Simulation summary

According to r2SCAN meta-GGA, monoclinic Ba2GeO3 (Pm) has a net moment of 0.00 μB/formula unit. According to r2SCAN meta-GGA, rhombohedral calcium tin sulfide CaSn3S4 (R-3m) has a net moment of 0.00 μB/formula unit.